First-principles data

[DFT-PBE] zinc-blende AlAs (F-43m): unit cell volume = 188.8 Å³, number of formula units Z = 4
[DFT-r2SCAN] VO2 (P2_1/c, #14): unit cell volume = 175.0 Å³, number of formula units Z = 6